DFT results

Calculations on Al on Hf's site in cubic Hf3N4 in I-43d with HSE yield a transition level above valence band (+1/-1) of 0.14 eV and a transition level below conduction band (+1/-1) of 1.81 eV.
Calculations on SrSbS2F in P4/nmm with r2SCAN+SOC yield a valence spin splitting of 0.00 meV, a valence spin splitting coefficient α of 0.00 eV Å, a conduction spin splitting of 0.00 meV and a conduction spin splitting coefficient α of 0.00 eV Å.